Simulation summary

YSc2In3Te6 (C2/m), (131) surface, ending in 2 Te over YSc2In3Te2; r2SCAN+rVV10; shift of the outer Te atoms toward the vacuum, relative to the slab midplane: 0.07 Å
PtSrZn(001) slab (No. 62), terminated by Zn over Pt; r2SCAN; shift of the outer Zn atoms toward the vacuum, relative to the slab midplane: -0.13 Å
high-temperature clinoenstatite (magnesium metasilicate), (010)-oriented surface, terminated by a half layer of O over Mg; r2SCAN; shift of the outer O atoms toward the vacuum, relative to the slab midplane: 0.04 Å
SrMgP3O2N5 (P21/c), (10-2) surface, ending in PN over O; r2SCAN; shift of the outer N atoms toward the vacuum, relative to the slab midplane: -0.03 Å; shift of the outer P atoms toward the vacuum, relative to the slab midplane: -0.29 Å
AgCaF3(100) slab (No. 62), terminated by 2 F over AgF; r2SCAN; shift of the outer F atoms toward the vacuum, relative to the slab midplane: -0.52 Å
zircon-type ScAsO4 (I41/amd), (101) surface, ending in Sc over 2 O; r2SCAN; shift of the outer Sc atoms toward the vacuum, relative to the slab midplane: -0.39 Å
F6IrMg(10-11) slab (No. 148), terminated by a half layer of Mg over F; r2SCAN; shift of the outer Mg atoms toward the vacuum, relative to the slab midplane: -1.29 Å
Pt3Ta(001) slab (No. 59), terminated by 2 Pt over TaPt; r2SCAN; shift of the outer Pt atoms toward the vacuum, relative to the slab midplane: -0.10 Å
LiNO3·3H2O(110) slab (No. 63), terminated by H over OH; r2SCAN+rVV10; shift of the outer H atoms toward the vacuum, relative to the slab midplane: -0.02 Å
4H-aluminum nitride(10-10) slab, terminated by AlN over Al2N2; r2SCAN; shift of the outer Al atoms toward the vacuum, relative to the slab midplane: -0.23 Å; shift of the outer N atoms toward the vacuum, relative to the slab midplane: -0.04 Å
FeK2NaO3(001) slab (No. 67), terminated by a half layer of Na over K; r2SCAN+U; shift of the outer Na atoms toward the vacuum, relative to the slab midplane: -0.37 Å
Mg2PtY(001) slab (No. 63), terminated by Mg over YPt; r2SCAN; shift of the outer Mg atoms toward the vacuum, relative to the slab midplane: -0.08 Å
orthorhombic AlPdY(100) slab, terminated by Y over Al; r2SCAN; shift of the outer Y atoms toward the vacuum, relative to the slab midplane: -0.20 Å
RhPdP (Pnma), (101) surface, ending in Pd over P; r2SCAN; shift of the outer Pd atoms toward the vacuum, relative to the slab midplane: -0.18 Å
K3Mo2Br9 (P63/m), (10-11) surface, ending in Br over K; r2SCAN+U+rVV10; shift of the outer Br atoms toward the vacuum, relative to the slab midplane: -0.10 Å
CdCsLiO7P2(110) slab (No. 26), terminated by 2 Cs over O; r2SCAN; shift of the outer Cs atoms toward the vacuum, relative to the slab midplane: -0.23 Å
C6H5Br3Se(110) slab (No. 15), terminated by H over H2Br2; r2SCAN+rVV10; shift of the outer H atoms toward the vacuum, relative to the slab midplane: -0.16 Å
Zr5AlSn2 (I4/mcm), (100) surface, ending in Zr over Sn; r2SCAN; shift of the outer Zr atoms toward the vacuum, relative to the slab midplane: -0.28 Å
Ge2InLa2(110) slab (No. 127), terminated by a half layer of In over La; r2SCAN; shift of the outer In atoms toward the vacuum, relative to the slab midplane: -0.35 Å
BaTl2(0001) slab (No. 194), terminated by a half layer of Ba over Tl; r2SCAN; shift of the outer Ba atoms toward the vacuum, relative to the slab midplane: -0.28 Å
Bi2SbTe3 (P-3m1), (0001) surface, ending in Te over Bi, Te, Bi, Te and Sb; r2SCAN+rVV10; shift of the outer Te atoms toward the vacuum, relative to the slab midplane: 0.00 Å
AlY2(001) slab (No. 62), terminated by Y over Al; r2SCAN; shift of the outer Y atoms toward the vacuum, relative to the slab midplane: -0.15 Å
O8RuTi3(001) slab (No. 71), terminated by 2 O over Ti3RuO4; r2SCAN; shift of the outer O atoms toward the vacuum, relative to the slab midplane: 0.02 Å
I12La6NaOs(11-20) slab (No. 148), terminated by I over I; r2SCAN+rVV10; shift of the outer I atoms toward the vacuum, relative to the slab midplane: -0.08 Å
NdPd2Si2 (I4/mmm), (101) surface, ending in half a plane of Nd over Pd; r2SCAN; shift of the outer Nd atoms toward the vacuum, relative to the slab midplane: -0.27 Å
CeSn3 (Pm-3m), (111) surface, ending in CeSn3 over CeSn3; r2SCAN; shift of the outer Ce atoms toward the vacuum, relative to the slab midplane: -0.17 Å; shift of the outer Sn atoms toward the vacuum, relative to the slab midplane: 0.02 Å
K3NdO8V2(10-1) slab (No. 11), terminated by KO3 over KV; r2SCAN; shift of the outer K atoms toward the vacuum, relative to the slab midplane: 0.08 Å; shift of the outer O atoms toward the vacuum, relative to the slab midplane: -0.09 Å
CrSn2 (Fddd), (010) surface, ending in Sn over Cr2Sn2; r2SCAN; shift of the outer Sn atoms toward the vacuum, relative to the slab midplane: -0.04 Å
Al5C3N(10-12) slab (No. 194), terminated by a half layer of Al over Al, a half layer of N, C, a half layer of Al and Al; r2SCAN; shift of the outer Al atoms toward the vacuum, relative to the slab midplane: -0.28 Å
Sb16Te3(10-119) slab (No. 166), terminated by Sb16Te3 over Sb16Te3; r2SCAN+rVV10; shift of the outer Te atoms toward the vacuum, relative to the slab midplane: -0.14 Å
CdGaPS(11-20) slab (No. 160), terminated by CdGaPS over CdGaPS; r2SCAN; shift of the outer Cd atoms toward the vacuum, relative to the slab midplane: -0.30 Å; shift of the outer Ga atoms toward the vacuum, relative to the slab midplane: -0.52 Å; shift of the outer P atoms toward the vacuum, relative to the slab midplane: 0.11 Å; shift of the outer S atoms toward the vacuum, relative to the slab midplane: 0.27 Å
Ca5InZn2(001) slab (No. 140), terminated by a half layer of In over 2 Ca; r2SCAN; shift of the outer In atoms toward the vacuum, relative to the slab midplane: -0.60 Å